DFT results

the lithium chromium fluoride LiCr$_{2}$F$_{6}$ (space group P4$_{2}$nm) was studied in r2SCAN, where its density equals 3.71 g/cm³, its energy above competing phases equals 22 meV/atom and its cohesive energy equals 4.53 eV/atom.
Within HSE06, the lead actinium manganese oxide PbAc$_{2}$MnO$_{6}$ (space group P2$_{1}$/c) is found to have a density of 9.11 g/cm³ and an energy above competing phases of 114 meV/atom.
Within r2SCAN, the sodium manganese sulfide Na$_{3}$MnS$_{4}$ (space group P-42$_{1}$c) is found to have a density of 2.45 g/cm³, an energy above competing phases of 95 meV/atom and a cohesive energy of 3.26 eV/atom.
Within r2SCAN, the zinc beryllium sulfide ZnBe$_{4}$S$_{5}$ (space group Cm) is found to have a density of 2.83 g/cm³, an energy above competing phases of 18 meV/atom and a cohesive energy of 4.30 eV/atom.
the cesium copper oxide CsCuO (space group Pnma) was studied in r2SCAN, where its density equals 4.62 g/cm³, its energy above competing phases equals -60 meV/atom and its cohesive energy equals 3.55 eV/atom.
the lithium indium oxide Li$_{5}$InO$_{4}$ (space group C2) was studied in r2SCAN, where its density equals 3.63 g/cm³ and its cohesive energy equals 4.07 eV/atom.
Within r²SCAN+rVV10, BiSb$_{3}$Te$_{6}$ (space group R3m) is found to have a density of 6.66 g/cm³, an energy above competing phases of -3 meV/atom and a cohesive energy of 2.76 eV/atom.
the cobalt iron oxide CoFe$_{3}$O$_{6}$ (space group R32) was studied in r2SCAN, where its density equals 5.56 g/cm³, its energy above competing phases equals 34 meV/atom and its cohesive energy equals 5.14 eV/atom.